Cu2O in Fd-3m, (111) surface, on: cation by r2SCAN => CO adsorption energy at a metal or metalloid cation site -1.06 eV, H2O adsorption energy at a metal or metalloid cation site -0.63 eV, E_ads(CO) − E_ads(H2O) on a metal or metalloid ion -0.44 eV